DFT results

r²SCAN predicts that tetragonal PS4Y5 (space group I4/m) has a reflectance (450 nm) of 5 %, a reflectance (550 nm) of 54 %, a reflectance (633 nm) of 79 % and a reflectance (650 nm) of 81 %. HSE06 gives the hexagonal Al5V (10-10) surface (space group P6322) (4.2 Å film) a work function of 4.07 eV.